First-principles data

Crystal	Space group	Functional	Result
MgPdGa	Pnma	r2SCAN meta-GGA	mean Bader basin volume (Mg) 6.1 Å³; mean Bader basin volume (Pd) 25.4 Å³; mean Bader basin volume (Ga) 17.8 Å³
TaNbP2	#44	r2SCAN meta-GGA	mean Bader basin volume (Ta) 14.1 Å³; mean Bader basin volume (Nb) 13.8 Å³; mean Bader basin volume (P) 17.8 Å³
Ba4SbSe2	I41/amd	r2SCAN+rVV10	mean Bader basin volume (Ba) 32.9 Å³; mean Bader basin volume (Sb) 65.3 Å³; mean Bader basin volume (Se) 44.9 Å³
Rb2Ac2PaS6	C2/m	r2SCAN+rVV10	mean Bader basin volume (Rb) 29.7 Å³; mean Bader basin volume (Ac) 25.4 Å³; mean Bader basin volume (Pa) 20.6 Å³; mean Bader basin volume (S) 36.7 Å³
Y4RuGe8	#25	r2SCAN meta-GGA	mean Bader basin volume (Y) 15.7 Å³; mean Bader basin volume (Ru) 20.1 Å³; mean Bader basin volume (Ge) 23.4 Å³
ReGaGe	#107	r2SCAN meta-GGA	mean Bader basin volume (Re) 17.6 Å³; mean Bader basin volume (Ga) 11.8 Å³; mean Bader basin volume (Ge) 13.8 Å³
Ag2Te2O7	#74	r2SCAN meta-GGA	mean Bader basin volume (Ag) 17.9 Å³; mean Bader basin volume (Te) 8.8 Å³; mean Bader basin volume (O) 12.6 Å³
LaAg5Al2	#71	r2SCAN meta-GGA	mean Bader basin volume (La) 24.2 Å³; mean Bader basin volume (Ag) 22.5 Å³; mean Bader basin volume (Al) 12.2 Å³
SnGe2Se6	#15	r2SCAN+rVV10	mean Bader basin volume (Sn) 21.1 Å³; mean Bader basin volume (Ge) 15.7 Å³; mean Bader basin volume (Se) 33.3 Å³
KGaSnTe3	#63	r2SCAN+rVV10	mean Bader basin volume (K) 22.8 Å³; mean Bader basin volume (Ga) 17.9 Å³; mean Bader basin volume (Sn) 24.2 Å³; mean Bader basin volume (Te) 45.2 Å³
Sr3Pd4Zn2	C2/m	r2SCAN meta-GGA	mean Bader basin volume (Sr) 20.4 Å³; mean Bader basin volume (Pd) 26.5 Å³; mean Bader basin volume (Zn) 19.9 Å³
AgGaTeS	Cc	r2SCAN+rVV10	mean Bader basin volume (Ag) 23.1 Å³; mean Bader basin volume (Ga) 15.1 Å³; mean Bader basin volume (Te) 37.0 Å³; mean Bader basin volume (S) 26.2 Å³
AgC3O5N5	P21/c	r2SCAN meta-GGA	mean Bader basin volume (Ag) 20.3 Å³; mean Bader basin volume (C) 7.7 Å³; mean Bader basin volume (O) 14.5 Å³; mean Bader basin volume (N) 11.3 Å³
K3NaTe2	#72	r2SCAN+rVV10	mean Bader basin volume (K) 25.2 Å³; mean Bader basin volume (Na) 11.2 Å³; mean Bader basin volume (Te) 69.5 Å³
TaPd7Pt4	#2	r2SCAN meta-GGA	mean Bader basin volume (Ta) 12.1 Å³; mean Bader basin volume (Pd) 14.7 Å³; mean Bader basin volume (Pt) 16.7 Å³
SrCuAsSe3	#11	r2SCAN meta-GGA	mean Bader basin volume (Sr) 19.5 Å³; mean Bader basin volume (Cu) 13.6 Å³; mean Bader basin volume (As) 17.3 Å³; mean Bader basin volume (Se) 30.8 Å³
Fe2Ni2Ga	#166	r2SCAN meta-GGA	mean Bader basin volume (Fe) 11.1 Å³; mean Bader basin volume (Ni) 12.0 Å³; mean Bader basin volume (Ga) 12.1 Å³
CsFeF4	#129	r2SCAN+U	mean Bader basin volume (Cs) 32.8 Å³; mean Bader basin volume (Fe) 7.2 Å³; mean Bader basin volume (F) 14.9 Å³
NiPdF5	P-1	r2SCAN+U	mean Bader basin volume (Ni) 8.9 Å³; mean Bader basin volume (Pd) 12.7 Å³; mean Bader basin volume (F) 14.2 Å³
Tl3VBr6	P21/c	r2SCAN+U+rVV10	mean Bader basin volume (Tl) 31.0 Å³; mean Bader basin volume (V) 10.4 Å³; mean Bader basin volume (Br) 35.6 Å³
YbNi4As2	#136	r2SCAN meta-GGA	mean Bader basin volume (Yb) 14.2 Å³; mean Bader basin volume (Ni) 11.9 Å³; mean Bader basin volume (As) 17.2 Å³
ReCl2F6	#7	r2SCAN+rVV10	mean Bader basin volume (Re) 8.9 Å³; mean Bader basin volume (Cl) 28.4 Å³; mean Bader basin volume (F) 15.1 Å³
Co2NiInC	#123	r2SCAN meta-GGA	mean Bader basin volume (Co) 10.8 Å³; mean Bader basin volume (Ni) 10.9 Å³; mean Bader basin volume (In) 15.4 Å³; mean Bader basin volume (C) 8.5 Å³
Ti5MoSn2	I4/mmm	r2SCAN meta-GGA	mean Bader basin volume (Ti) 13.0 Å³; mean Bader basin volume (Mo) 24.5 Å³; mean Bader basin volume (Sn) 25.7 Å³
Pd8Sb3	#167	r2SCAN meta-GGA	mean Bader basin volume (Pd) 16.6 Å³; mean Bader basin volume (Sb) 17.1 Å³
La3RuPd	#2	r2SCAN meta-GGA	mean Bader basin volume (La) 28.2 Å³; mean Bader basin volume (Ru) 28.1 Å³; mean Bader basin volume (Pd) 30.4 Å³
BaRu2B2	#139	r2SCAN meta-GGA	mean Bader basin volume (Ba) 27.2 Å³; mean Bader basin volume (Ru) 19.0 Å³; mean Bader basin volume (B) 12.6 Å³
RbAgI3	#36	r2SCAN+rVV10	mean Bader basin volume (Rb) 29.9 Å³; mean Bader basin volume (Ag) 25.2 Å³; mean Bader basin volume (I) 49.2 Å³
VFe5Al2	#139	r2SCAN meta-GGA	mean Bader basin volume (V) 10.4 Å³; mean Bader basin volume (Fe) 14.5 Å³; mean Bader basin volume (Al) 8.5 Å³
Ho4FeGa12	#229	r2SCAN meta-GGA	mean Bader basin volume (Ho) 16.1 Å³; mean Bader basin volume (Fe) 14.6 Å³; mean Bader basin volume (Ga) 19.0 Å³
La5IrAu2N	Cmc21	r2SCAN meta-GGA	mean Bader basin volume (La) 25.0 Å³; mean Bader basin volume (Ir) 32.8 Å³; mean Bader basin volume (Au) 38.6 Å³; mean Bader basin volume (N) 17.0 Å³
C14H13NOS	#4	r2SCAN+rVV10	mean Bader basin volume (C) 10.3 Å³; mean Bader basin volume (H) 6.2 Å³; mean Bader basin volume (O) 15.7 Å³; mean Bader basin volume (N) 15.7 Å³; mean Bader basin volume (S) 24.8 Å³